Simulation summary

Crystal; Space group; Functional; Result
orthorhombic CeGd₃O₄; Amm2, orthorhombic; SevenNet-0 (machine-learned potential); volume of the conventional unit cell (16 atoms) 311.7 Å³
trigonal AlGa₂P₃; P3m1, trigonal; GFN1-xTB (tight binding); unit cell volume (Z = 2) 265.6 Å³
monoclinic InCl₃; C2/m, monoclinic; MACE-MPA-0 (a learned potential that was trained on PBE), at its own relaxed structure and not DFT's; unit cell volume (16 atoms) 515.0 Å³
hexagonal IrNi₁₁; P6̄2m, hexagonal; r2SCAN meta-GGA; "volume of the conventional unit cell 131.0 Å³; number of formula units Z 1"
K2Ti(AsO4)2; P-3; HSE06 hybrid DFT; "conventional cell volume 211.0 Å³; number of formula units Z 1; volume per atom 16.23 Å³"
tetragonal Hf₂Ba₃O₇; I4/mmm, tetragonal; r2SCAN meta-GGA; "unit cell volume 379.9 Å³; number of formula units Z 2; volume per atom 15.83 Å³"
tetragonal ZrGeO₄; I4₁/a, tetragonal; MACE-MPA-0 (machine-learned potential); unit-cell volume (24 atoms) 260.9 Å³
Zr3O3N2; Cmcm; HSE06+D3; "volume of the conventional unit cell 448.6 Å³; number of atoms in the cell 32"
LaErO3; Pnma; r2SCAN meta-GGA; "conventional cell volume (Z = 4) 298.0 Å³; volume per atom 14.90 Å³"
orthorhombic Sn₂Cu₃Au₃; Amm2, orthorhombic; GGA-PBEsol; "unit cell volume 264.7 Å³; number of atoms in the cell 16"
tetragonal Bi₂NF₃; P4̄m2, tetragonal; r2SCAN+rVV10; "volume of the unit cell 88.68 Å³; number of atoms in the cell 6"
orthorhombic Li₃Cl₂At; Imm2, orthorhombic; r2SCAN meta-GGA; "cell volume (Z = 2) 299.3 Å³; volume per atom 24.94 Å³"
GaSe; P-6m2; DFT-LDA; "cell volume 188.1 Å³; number of atoms in the cell 8; volume per atom 23.51 Å³"
orthorhombic AcAsTe; Pnma, orthorhombic; r2SCAN+D4; "unit cell volume (12 atoms) 371.4 Å³; volume per atom 30.95 Å³"
orthorhombic BSe; Fmm2, orthorhombic; rev-vdW-DF2; unit cell volume (16 atoms) 264.2 Å³
triclinic Al₈In₃VSb₁₂; P1, triclinic; r2SCAN+rVV10; "unit cell volume 731.8 Å³; number of formula units Z 1"